Computed values

We ran DFT (LDA) on AuSi7C8 (Cm) (far pair) (remark: doubtful: it includes the strain energy of another functional's geometry) and found that its E_int of the pair (< 0 for attraction) is -1.957 eV.
When Ca5H5BrCl9 (No. 1) (far pair) is calculated with HISS+SOC (remark: doubtful: it includes the strain energy of another functional's geometry), the E_int of the pair (< 0 for attraction) is 0.000 eV.
We ran DFT-HSE06 on TaIr8Al27 (No. 160) (far pair) (remark: doubtful: it includes the strain energy of another functional's geometry) and found that its E_int of the pair (< 0 for attraction) is 0.657 eV.
When Mg25Sn2Te27 (No. 160) (far pair) is calculated with MACE-MPA-0+D3(BJ) (machine-learned potential), the E_int of the pair (< 0 for attraction) is -0.215 eV.
When PdPt9Al6 (No. 8) (middle pair) is calculated with DFT-HSE06 (remark: doubtful: it includes the strain energy of another functional's geometry), the E_int of the pair (< 0 for attraction) is -0.006 eV.